Computed values

Ti on Ta's site in Ta2PdS6 (C2/m) (in the growth that favours it most) was studied in r2SCAN+rVV10 with HSE06 band edges, where its formation energy with the Fermi level at midgap equals 0.52 eV.
Within r2SCAN with HSE06 band edges, a Li substitutional on Ca (Li(Ca)) in parawollastonite (monocalcium silicate) (4e site, x = 0.03, y = 0.12, z = 0.25, in the growth limit that most favours the defect) (remark: further charges may be stable) is found to have a formation energy with the Fermi level at midgap of 0.41 eV.
A H interstitial defect (H(i)) in antifluorite lithia (at the allowed chemical potentials that minimize its formation energy) was studied in r2SCAN with HSE06 band edges, where its formation energy with the Fermi level at midgap equals 2.31 eV.
Within r2SCAN+rVV10 with HSE06 band edges, a Ni substitutional on Zn (Ni(Zn)) in Zn3Te2Se (Cc, No. 9) (4a site (0.0, 0.24, 0.52), most favorable growth conditions for the defect) is found to have a formation energy with the Fermi level at midgap of 0.60 eV.
A K antisite on the Bi site (K(Bi)) in Bi4KF13 (I-4, No. 82) (at the allowed chemical potentials that minimize its formation energy) was studied in r2SCAN with HSE06 band edges (remark: further charges may be stable), where its formation energy with the Fermi level at midgap equals -2.24 eV.
A F substitutional on Te (F(Te)) in Ge4TeSe3 (R3m, No. 160) (at the allowed chemical potentials that minimize its formation energy) was studied in r2SCAN+rVV10 with HSE06 band edges (remark: further charges may be stable), where its formation energy with the Fermi level at midgap equals 1.17 eV.
A Zr substitutional on In (Zr(In)) in zinc-blende indium(III) antimonide (F-43m, No. 216) (at the allowed chemical potentials that minimize its formation energy) was studied in r2SCAN+rVV10 with HSE06 band edges (remark: further charges may be stable), where its formation energy with the Fermi level at midgap equals 1.75 eV.
Within r2SCAN with HSE06 band edges, a dysprosium-on-tin substitution in ordered BeSn₀.₅Ge₀.₅As₂ (I-4) (at the chemical potential limit most favorable to the defect) is found to have a formation energy with the Fermi level at midgap of 2.11 eV.
A Se antisite on the B site (Se(B)) in YBO2Se (Cmc2_1, No. 36) (at the allowed chemical potentials that minimize its formation energy) was studied in r2SCAN with HSE06 band edges, where its formation energy with the Fermi level at midgap equals 3.68 eV.
Within r2SCAN with HSE06 band edges, a Ba antisite on the Ag site (Ba(Ag)) in Ag5LaBa2S6 (C2/m, No. 12) (4i site at (0.36, 0, 0.04), under the growth conditions most favorable for the defect) is found to have a formation energy with the Fermi level at midgap of 1.04 eV.
Within r2SCAN+rVV10 with HSE06 band edges, a F substitutional on Te (F(Te)) in GaZnAgTe3 (Cm, No. 8) (2a site (0.5, 0, 0.73), most favorable growth conditions for the defect) is found to have a formation energy with the Fermi level at midgap of 1.87 eV.
Eu on Sr's site in SrTiN2 (P4/nmm) (in the growth that favours it most) was studied in r2SCAN with HSE06 band edges, where its formation energy with the Fermi level at midgap equals -0.21 eV.